Simulation summary

DD-r²SCANH run on triclinic C26H12S8 in P-1, 1 GPa finished: computed Eg (direct) = 2.469 eV
DFT (r2SCAN) run on CrMn2InN in P4/mmm finished: maximum ρλ over the transport axes = 28.9 ×10⁻¹⁶ Ω m²
r²SCAN shifted to the HSE06 gap run on orthorhombic AlBa3HO4 in Pnma finished: refractive index for 589 nm light polarised parallel to the a-axis = 1.92, index of refraction for b-polarized light (589 nm) = 1.93, real part of the refractive index for E ∥ c at 589 nm = 1.91
DFT (r2SCAN) run on tetragonal Mg4La5Sr in P4/mmm finished: Sr 4d projected DOS at the Fermi level (states/eV per Sr atom) = 0.38, La 5d projected DOS at the Fermi level (states/eV per La atom) = 1.15, La 4f projected DOS at the Fermi level (states/eV per La atom) = 0.093
r²SCAN + spin-orbit coupling run on tetragonal CoSc2La in P4/mmm finished: Co orbital magnetic moment (spin quantization axis along c) = 0.043 μ_B, orbital moment per La atom (M ∥ a) = -0.002 μ_B, orbital moment per Sc atom (M ∥ a) = -0.004 μ_B
DFT (r2SCAN) run on (20-1) monoclinic Ni5Ba2Ge4 surface in C2/m, outermost layer Ni, subsurface Ba finished: E_vac − EF = 3.18 eV
DFT (r2SCAN) run on orthorhombic InMnLaSe3 in Cmcm finished: mean atomic spin moment of manganese including its induced spin density = 4.91 μ_B
HSE06 + spin-orbit coupling run on hexagonal OsNa2O4 in P-62m (remark: The electrons are so heavy that they may hop rather than move in bands, which the calculation assumes) finished: intrinsic σ/τ along c at 900 K = 0.0013 ×10¹⁸ per Ω m s